crystal	symmetry	method	remark	result
magnesium cadmium zinc telluride (MgCdZnTe₃)	P3m1	DFT (PBEsol)	-	volume of the conventional unit cell 190.8 Å³; number of formula units Z 1
lanthanum cobalt bromide (La₇CoBr₁₂)	R3̄	r2SCAN+rVV10	-	cell volume V (hexagonal axes) 2053 Å³; number of formula units Z 3; volume per atom 34.22 Å³
Ti₆N₆TeS₂	P3̄1m	DFT (PBEsol)	-	cell volume V 188.5 Å³; number of formula units Z 1
mercury selenide	P4₂/mnm	PBEsol+D3(BJ)	-	conventional cell volume (8 atoms) 237.2 Å³
lithium zinc gallium oxide (LiZnGaO₃)	C222	hybrid DFT (HSE06)	-	volume of the conventional unit cell 266.4 Å³; number of formula units Z 4
ZnMoO4	P-1	DFT (r2SCAN)	-	unit cell volume (36 atoms) 517.3 Å³; volume per atom 14.37 Å³
indium aluminum arsenide (In₆AlAs₇)	I4̄m2	DFT (PBEsol)	-	conventional cell volume 765.8 Å³; number of atoms in the cell 28; volume per atom 27.35 Å³
MgTiN2	R-3m	DFT (r2SCAN)	-	unit cell volume (hexagonal axes, 12 atoms) 117.2 Å³
Ta2NbMoC2	P3m1	PET-OMAD-S (machine-learned potential)	-	cell volume V 79.70 Å³; number of formula units Z 1; volume per atom 13.28 Å³
tin sesquioxide	P2₁/c	DFT (r2SCAN)	-	unit cell volume 280.4 Å³; number of formula units Z 4
intermetallic ZnTiPt₆	P4/mmm	r2SCAN+SOC	-	conventional cell volume 118.8 Å³; number of atoms in the cell 8
intermetallic YNi₂Zn₅	Immm	DFT (r2SCAN)	-	unit-cell volume 246.7 Å³; number of atoms in the cell 16
intermetallic CrMo₄Ni	P3m1	SevenNet-0 (machine-learned potential)	-	unit cell volume 85.91 Å³; number of formula units Z 1; volume per atom 14.32 Å³
Cu₆I₅Cl	P3m1	r2SCAN+rVV10	-	unit cell volume (Z = 1) 299.5 Å³
sodium silver scandium selenide (NaAgSc₂Se₄)	P4/mmm	DFT (PBEsol)	-	volume of the unit cell 165.3 Å³; number of atoms in the cell 8; volume per atom 20.67 Å³
barium manganese iron oxide (Ba₃Mn₂FeO₉)	P3m1	DFT (PBEsol)	-	cell volume 179.4 Å³; number of atoms in the cell 15
Rb2PtP2	Cmcm	PET-OMAD-S (machine-learned potential)	-	unit cell volume (Z = 4) 563.2 Å³
WMoS₂Te₂	Cm	PBE+D3(BJ)	-	conventional cell volume 244.5 Å³; number of formula units Z 2
Y₃Au₃Ag₃InGa₂	Imm2	SevenNet-l3i5 (machine-learned potential)	-	volume of the conventional unit cell (24 atoms) 492.9 Å³
Fr2CuAgSO3	Cm	hybrid DFT (HSE06)	-	unit cell volume 455.7 Å³; number of atoms in the cell 16
silver scandium selenide (AgScSe₂)	R3̄m	r2SCAN+rVV10	-	unit-cell volume (hexagonal axes) 260.6 Å³; number of formula units Z 3; volume per atom 21.72 Å³
CdMg5S5Se	P3m1	hybrid DFT (HSE06)	-	unit cell volume (12 atoms) 284.2 Å³; volume per atom 23.69 Å³
orthorhombic perovskite CeLuO₃	-	r2SCAN+U	-	unit cell volume 288.8 Å³; number of formula units Z 4
CrRhPd6	P4/mmm	DFT (r2SCAN)	not the ground state; doubtful	volume of the conventional unit cell 118.0 Å³; number of atoms in the cell 8
cesium sodium cadmium arsenide (CsNaCd₂As₂)	P3̄m1	PET-OMat-S+D3(BJ) (machine-learned potential)	doubtful: it relaxed to a cell whose proportions differ from the given one's by over 8%	unit cell volume (6 atoms) 164.6 Å³
intermetallic Y₄ZrNbZn₆	C2/m	SevenNet-l3i5 (machine-learned potential)	-	volume of the conventional unit cell (Z = 2) 499.8 Å³; volume per atom 20.83 Å³
W₂GeSi₃	P4/nmm	PET-OMAD-S (machine-learned potential)	-	unit cell volume 165.1 Å³; number of formula units Z 2; volume per atom 13.76 Å³
CaCo₃SiGe₃O₁₂	R3̄	DFT (r2SCAN)	-	conventional cell volume (hexagonal axes, 60 atoms) 557.7 Å³; volume per atom 9.295 Å³
intermetallic ErPdBi	F4̄3m	PET-OMat-S (machine-learned potential)	-	unit-cell volume (Z = 4) 300.2 Å³
tetragonal barium titanate	-	DFT (PBE)	-	unit cell volume (Z = 1) 67.24 Å³
intermetallic PtNi	R3̄m	WC	-	volume of the conventional unit cell (hexagonal axes, Z = 3) 78.44 Å³; volume per atom 13.07 Å³
intermetallic ZrPd₅Ga	P4/mmm	DFT (PBEsol)	-	cell volume 110.4 Å³; number of formula units Z 1